1. ZnP2N4 (R-3, #148): r2SCAN meta-GGA phonon contribution to the Helmholtz free energy (T = 50 K) 107 meV per atom, phonon contribution to the Helmholtz free energy (T = 100 K) 107 meV per atom, phonon contribution to the Helmholtz free energy (T = 200 K) 102 meV per atom, phonon contribution to the Helmholtz free energy (T = 298 K) 93 meV per atom, phonon contribution to the Helmholtz free energy (T = 600 K) 36 meV per atom, phonon contribution to the Helmholtz free energy (T = 1000 K) -89 meV per atom
2. MnAsS4 (C2/m, #12): r²SCAN+rVV10 phonon contribution to the Helmholtz free energy (T = 50 K) 43 meV per atom, phonon contribution to the Helmholtz free energy (T = 100 K) 41 meV per atom, phonon contribution to the Helmholtz free energy (T = 200 K) 29 meV per atom, phonon contribution to the Helmholtz free energy (T = 298 K) 7 meV per atom, phonon contribution to the Helmholtz free energy (T = 600 K) -100 meV per atom, phonon contribution to the Helmholtz free energy (T = 1000 K) -302 meV per atom
3. tetragonal pentatantalum trisilicide: r2SCAN meta-GGA phonon contribution to the Helmholtz free energy (T = 50 K) 40 meV per atom, phonon contribution to the Helmholtz free energy (T = 100 K) 37 meV per atom, phonon contribution to the Helmholtz free energy (T = 200 K) 21 meV per atom, phonon contribution to the Helmholtz free energy (T = 298 K) -4 meV per atom, phonon contribution to the Helmholtz free energy (T = 600 K) -124 meV per atom, phonon contribution to the Helmholtz free energy (T = 1000 K) -340 meV per atom
4. VS3O9 (Cc): r²SCAN+U phonon contribution to the Helmholtz free energy (T = 50 K) 91 meV per atom, phonon contribution to the Helmholtz free energy (T = 100 K) 89 meV per atom, phonon contribution to the Helmholtz free energy (T = 200 K) 78 meV per atom, phonon contribution to the Helmholtz free energy (T = 298 K) 61 meV per atom, phonon contribution to the Helmholtz free energy (T = 600 K) -22 meV per atom, phonon contribution to the Helmholtz free energy (T = 1000 K) -184 meV per atom
5. SmCdGa (P-62m, #189): r2SCAN meta-GGA phonon contribution to the Helmholtz free energy (T = 50 K) 20 meV per atom, phonon contribution to the Helmholtz free energy (T = 100 K) 14 meV per atom, phonon contribution to the Helmholtz free energy (T = 200 K) -12 meV per atom, phonon contribution to the Helmholtz free energy (T = 298 K) -50 meV per atom, phonon contribution to the Helmholtz free energy (T = 600 K) -210 meV per atom, phonon contribution to the Helmholtz free energy (T = 1000 K) -483 meV per atom
6. CdInSbTe (R3m): r²SCAN+rVV10 phonon contribution to the Helmholtz free energy (T = 50 K) 18 meV per atom, phonon contribution to the Helmholtz free energy (T = 100 K) 10 meV per atom, phonon contribution to the Helmholtz free energy (T = 200 K) -20 meV per atom, phonon contribution to the Helmholtz free energy (T = 298 K) -62 meV per atom, phonon contribution to the Helmholtz free energy (T = 600 K) -235 meV per atom, phonon contribution to the Helmholtz free energy (T = 1000 K) -525 meV per atom
7. KHoMo2O8 (Pbcn): r2SCAN meta-GGA phonon contribution to the Helmholtz free energy (T = 50 K) 67 meV per atom, phonon contribution to the Helmholtz free energy (T = 100 K) 65 meV per atom, phonon contribution to the Helmholtz free energy (T = 200 K) 53 meV per atom, phonon contribution to the Helmholtz free energy (T = 298 K) 33 meV per atom, phonon contribution to the Helmholtz free energy (T = 600 K) -64 meV per atom, phonon contribution to the Helmholtz free energy (T = 1000 K) -246 meV per atom
8. MgTiIr2 (Fm-3m, #225): r2SCAN meta-GGA phonon contribution to the Helmholtz free energy (T = 50 K) 40 meV per atom, phonon contribution to the Helmholtz free energy (T = 100 K) 37 meV per atom, phonon contribution to the Helmholtz free energy (T = 200 K) 23 meV per atom, phonon contribution to the Helmholtz free energy (T = 298 K) -2 meV per atom, phonon contribution to the Helmholtz free energy (T = 600 K) -118 meV per atom, phonon contribution to the Helmholtz free energy (T = 1000 K) -331 meV per atom
9. MgMnGa4Se8 (C2): r²SCAN+rVV10 phonon contribution to the Helmholtz free energy (T = 50 K) 30 meV per atom, phonon contribution to the Helmholtz free energy (T = 100 K) 25 meV per atom, phonon contribution to the Helmholtz free energy (T = 200 K) 5 meV per atom, phonon contribution to the Helmholtz free energy (T = 298 K) -27 meV per atom, phonon contribution to the Helmholtz free energy (T = 600 K) -167 meV per atom, phonon contribution to the Helmholtz free energy (T = 1000 K) -411 meV per atom
10. Li3CuO3 (P4_2/mnm, #136): r2SCAN meta-GGA phonon contribution to the Helmholtz free energy (T = 50 K) 77 meV per atom, phonon contribution to the Helmholtz free energy (T = 100 K) 76 meV per atom, phonon contribution to the Helmholtz free energy (T = 200 K) 70 meV per atom, phonon contribution to the Helmholtz free energy (T = 298 K) 58 meV per atom, phonon contribution to the Helmholtz free energy (T = 600 K) -14 meV per atom, phonon contribution to the Helmholtz free energy (T = 1000 K) -163 meV per atom
11. FeB-type lanthanum monosilicide: r2SCAN meta-GGA phonon contribution to the Helmholtz free energy (T = 50 K) 30 meV per atom, phonon contribution to the Helmholtz free energy (T = 100 K) 26 meV per atom, phonon contribution to the Helmholtz free energy (T = 200 K) 7 meV per atom, phonon contribution to the Helmholtz free energy (T = 298 K) -24 meV per atom, phonon contribution to the Helmholtz free energy (T = 600 K) -160 meV per atom, phonon contribution to the Helmholtz free energy (T = 1000 K) -400 meV per atom
12. digold sulfide (Pn-3m, #224): r2SCAN meta-GGA phonon contribution to the Helmholtz free energy (T = 50 K) 28 meV per atom, phonon contribution to the Helmholtz free energy (T = 100 K) 19 meV per atom, phonon contribution to the Helmholtz free energy (T = 200 K) -13 meV per atom, phonon contribution to the Helmholtz free energy (T = 298 K) -54 meV per atom, phonon contribution to the Helmholtz free energy (T = 600 K) -223 meV per atom, phonon contribution to the Helmholtz free energy (T = 1000 K) -507 meV per atom
13. CsRb2PdF5 (P4/mbm, #127): r2SCAN meta-GGA phonon contribution to the Helmholtz free energy (T = 50 K) 33 meV per atom, phonon contribution to the Helmholtz free energy (T = 100 K) 27 meV per atom, phonon contribution to the Helmholtz free energy (T = 200 K) 3 meV per atom, phonon contribution to the Helmholtz free energy (T = 298 K) -30 meV per atom, phonon contribution to the Helmholtz free energy (T = 600 K) -176 meV per atom, phonon contribution to the Helmholtz free energy (T = 1000 K) -427 meV per atom
14. Sr2Zn2Sb2O (P6_3/mmc, #194): r2SCAN meta-GGA phonon contribution to the Helmholtz free energy (T = 50 K) 27 meV per atom, phonon contribution to the Helmholtz free energy (T = 100 K) 22 meV per atom, phonon contribution to the Helmholtz free energy (T = 200 K) 0.0 meV per atom, phonon contribution to the Helmholtz free energy (T = 298 K) -34 meV per atom, phonon contribution to the Helmholtz free energy (T = 600 K) -180 meV per atom, phonon contribution to the Helmholtz free energy (T = 1000 K) -433 meV per atom
15. skutterudite rhodium triantimonide: r2SCAN meta-GGA phonon contribution to the Helmholtz free energy (T = 50 K) 27 meV per atom, phonon contribution to the Helmholtz free energy (T = 100 K) 23 meV per atom, phonon contribution to the Helmholtz free energy (T = 200 K) 3 meV per atom, phonon contribution to the Helmholtz free energy (T = 298 K) -29 meV per atom, phonon contribution to the Helmholtz free energy (T = 600 K) -169 meV per atom, phonon contribution to the Helmholtz free energy (T = 1000 K) -415 meV per atom